r2SCAN+U run on CoSO4 (I-4) finished: n-type DOS effective mass = 23 m0, effective density of states in the conduction band at 300 K = 2.9e+21 cm^-3, energy offset of the next same-spin conduction band = 0.00 eV, mh = 3.8 m0, hole DOS effective mass = 3.3 m0, effective density of states at the valence band edge at 300 K = 1.5e+20 cm^-3
r2SCAN run on InGaZnO4 (P2/m), N on O's site next to a vacancy of In, an ordered alloy (remark: N_O–v_In(+4) may not be converged; N_O(+4) may not be converged; the host may rearrange around v_In(0)) finished: binding energy of the complex for N_O[4+] + Vac_In[0] -> (N_O-Vac_In)[4+] (energy cost of separating the pair) = 5.41 eV
r2SCAN run on PtSnSe (Pca21) finished: enthalpy of formation = -0.64 eV per atom
LDA run on Mg3Ge2 (P43212), (100) surface, 5.3 Å film (remark: doubtful: it includes the strain energy of another functional's geometry) finished: surface energy γ = 0.79 J/m²
r2SCAN+rVV10 run on dimolybdenum nitride (001)/indium nitride (11-20) finished: shortest distance across the interface = 1.81 Å, interface dipole = -0.297 eV
r2SCAN+rVV10 run on BiAuS2 (P1) finished: valence-band separation Ev1 − Ev2 = 0.44 eV
PBEsol run on Ga4AlP2Bi3 (R3m) finished: calculated E_gap = 0.00 eV
r2SCAN run on Y4SbS2 (Cmcm) finished: L* = 70, a* value = 1, colour coordinate b* = 11, chroma in the CIE L*a*b* colour space = 11
PBEsol run on UCoGa5 (P4/mmm), Vac_Ga[0] (12-fold site), vs. pure elements, 28 atoms/cell finished: E_f = 2.28 eV
PBEsol run on europium dicarbide (I4/mmm), +1% biaxial strain parallel to (001) finished: largest single-site spin moment (m_max) = 6.506 μB, strain energy = 1.567 meV atom⁻¹, mean in-plane stress (negative in compression) = 1.590 GPa
r2SCAN+rVV10 run on SrZnSbI (R-3m) finished: n-type DOS effective mass = 0.31 m0, effective density of states in the conduction band at 300 K = 4.3e+18 cm^-3, energy separation to the next conduction band = 1.71 eV, mh = 0.61 m0, hole DOS effective mass = 1.6 m0, effective density of states at the valence band edge at 300 K = 4.9e+19 cm^-3
r2SCAN+rVV10 with HSE06 band edges run on tin telluride (100)/calcium peroxide (001) heterostructure, lattice match 2 finished: valence-band edge of the film above that of the substrate = 2.18 eV, conduction-band edge of the film above that of the substrate = -2.68 eV
r2SCAN run on Na2PbUS4 (P2/m) finished: E above hull = 20 meV atom⁻¹, E_coh per atom = 4.22 eV per atom, ρ_calc = 5.27 g cm⁻³, formation energy per atom including spin-orbit coupling = -1.403 eV per atom
r2SCAN run on silicon(IV) oxide (P21/c) finished: me* = 0.56 m0 [measured: SiO2 (amorphous): electron mass 0.5 m_e (film, tunnelling effective mass, thermally grown thin oxide, Fowler-Nordheim tunnelling)]
r2SCAN run on PrCo2As2 (I4/mmm) finished: single-crystal elastic constant C11 = 234 GPa, single-crystal elastic constant C12 = 55.5 GPa, single-crystal elastic constant C13 = 82.4 GPa, single-crystal elastic constant C33 = 116 GPa, single-crystal elastic constant C44 = 78.4 GPa, single-crystal elastic constant C66 = 71.2 GPa
r2SCAN run on Heusler Co2FeGe, 300 K finished: cubic anharmonicity of the forces at classical thermal amplitudes as a percentage of the harmonic term = 15, percent of heat-carrying phonon scattering due to four-phonon processes = 17, percentage of lattice thermal conductivity from wave-like tunnelling = 1
r2SCAN run on Sr4IrZn (C2/c) finished: mean Bader charge on strontium atoms = 1.07 e, mean Bader charge on iridium atoms = -2.25 e, mean Bader charge on zinc atoms = -2.04 e
r2SCAN run on Y4Sn3 (I-43d) finished: electronic density of states at the Fermi level N(EF) = 0.098 per eV per atom
r2SCAN run on Nb2WFe (P4/mmm) finished: reflectance (λ = 450 nm) = 59 %, reflectance (λ = 550 nm) = 60 %, reflectance (λ = 633 nm) = 58 %, reflectance (λ = 650 nm) = 57 %
r2SCAN+U run on CeB4O6(OH)2Cl (Cc) finished: energy separation to the next valence band of the same spin = 0.00 eV, splitting between the highest spin-up and highest spin-down valence states = 2.11 eV
r2SCAN run on HfZrSSe3, Vac_Se[0] (site 1 of 3) in a sheet, supercell of 48 atoms finished: z_max − z_min of the atomic positions = 3.350 Å, mean outward NN displacement Δr around the defect = 0.395 Å, maximum host-atom displacement = 0.406 Å
r2SCAN run on Co3Zn10 (Fmm2) finished: mean Bader charge on cobalt atoms = -0.21 e, mean Bader charge on zinc atoms = 0.06 e
r2SCAN run on Rb2Na4P6O18·6H2O (P-1) finished: electron effective mass m* along a direction tilted 14° from the reciprocal axis b* = 0.51 m0, effective mass of electrons at an angle of 12° to [10−1] = 0.52 m0, effective mass of electrons at an angle of 26° to [101] = 0.56 m0
r2SCAN+rVV10 with HSE06 band edges run on rubidium triiodide (Pnma), O_I, Wyckoff 4c, x = 0.34, y = 0.25, z = 0.35, at equilibrium with the competing phases the host would decompose into finished: defect formation energy ΔHD,q (q = +1, EF = EV) = 1.16 eV, defect formation energy ΔHD,q (q = 0, EF = EV) = 2.16 eV, defect formation energy ΔHD,q (q = -1, EF = EV) = 3.26 eV